First-principles data

compound	symmetry	case	method	remark	result
hafnium zirconate	Pc, no. 7	Ga_Hf–Ti_Hf complex, ordered alloy	r²SCAN	the host may rearrange around Ga_Hf–Ti_Hf(+1); the host may rearrange around Ga_Hf(+1)	complex binding energy (positive = bound) for Ga_Hf• + Ti_Hf× ⇌ (Ga_Hf-Ti_Hf)• 0.30 eV
diamond cubic elemental silicon	-	In_Si–Cᵢ complex	HSE06	-	complex binding energy (positive = bound) for In_Si′ + Cᵢ• ⇌ (In_Si-Cᵢ)× 1.15 eV; complex binding energy (positive = bound) for In_Si′ + Cᵢ× ⇌ (In_Si-Cᵢ)′ 0.82 eV
monoclinic zirconium(IV) oxide	-	Cl_O–La_Zr complex	HSE06	the host may rearrange around Cl_O(+3); the host may rearrange around La_Zr(+2)	complex binding energy (positive = bound) for Fermi level at the host's own trapped hole's level 0.80 eV
β-Ga2O3	C2/m	Al on Ga's site next to Zr on Ga's site	PBE0	-	complex binding energy (positive = bound) for Al_Ga× + Zr_Ga• ⇌ (Al_Ga-Zr_Ga)• 0.03 eV
w-aluminium nitride	-	C_N–Y_Al complex	HSE06	-	complex binding energy (positive = bound) for C_N••• + Y_Al× ⇌ (C_N-Y_Al)••• 1.45 eV; complex binding energy (positive = bound) for C_N× + Y_Al× ⇌ (C_N-Y_Al)× 0.63 eV; complex binding energy (positive = bound) for C_N′ + Y_Al× ⇌ (C_N-Y_Al)′ -0.17 eV
monoclinic HfO2	P21/c	La on Hf's site next to S on O's site	PBE0	a level of La_Hf–S_O may be missing	complex binding energy (positive = bound) for La_Hf′ + S_O•• ⇌ (La_Hf-S_O)• 0.99 eV; complex binding energy (positive = bound) for La_Hf′ + S_O× ⇌ (La_Hf-S_O)′ 0.44 eV
4H-carborundum	P6₃mc, no. 186	Cl_C–Mg_Si complex	HSE06	-	complex binding energy (positive = bound) for Cl_C••• + Mg_Si′′ ⇌ (Cl_C-Mg_Si)• 3.81 eV; complex binding energy (positive = bound) for Cl_C•• + Mg_Si′′ ⇌ (Cl_C-Mg_Si)× 3.16 eV; complex binding energy (positive = bound) for Cl_C• + Mg_Si′′ ⇌ (Cl_C-Mg_Si)′ 2.55 eV
wurtzite gallium mononitride	-	C_Ga–Fᵢ complex	HSE06	C_Ga–F_i can rearrange into a lower defect; F_i can rearrange into a lower defect	complex binding energy (positive = bound) for C_Ga• + Fᵢ× ⇌ (C_Ga-Fᵢ)• 1.73 eV; complex binding energy (positive = bound) for C_Ga• + Fᵢ′ ⇌ (C_Ga-Fᵢ)× 1.51 eV
alpha-quartz silicon(IV) oxide	P3₂21, no. 154	C_Si–Va_Si complex	PBE0	C_Si–v_Si(-4) may not be converged; C_Si–v_Si can rearrange into a lower defect; v_Si(-4) may not be converged	complex binding energy (positive = bound) for C_Si× + Va_Si′′′′ ⇌ (C_Si-Va_Si)′′′′ 0.92 eV
2H-moly disulfide	-	C_S–Hᵢ complex	HSE06	-	complex binding energy (positive = bound) for Fermi level at the valence band maximum 2.03 eV; complex binding energy (positive = bound) for Fermi level in the middle of the gap 3.38 eV; complex binding energy (positive = bound) for Fermi level at the conduction band minimum 3.34 eV; complex binding energy (positive = bound) for neutral pair from neutral constituents 2.98 eV
bixbyite In2O3	Ia-3	Sn on In's site next to a vacancy of In	PBE0	the host may rearrange around Sn_In–v_In(+2); the host may rearrange around v_In(+1)	complex binding energy (positive = bound) for Sn_In• + Va_In• ⇌ (Sn_In-Va_In)•• 0.19 eV
indium gallium zinc oxide	P2/m, no. 10	Al_Zn–Ga_Zn complex, ordered alloy	r²SCAN	-	complex binding energy (positive = bound) for Al_Zn• + Ga_Zn• ⇌ (Al_Zn-Ga_Zn)•• -0.42 eV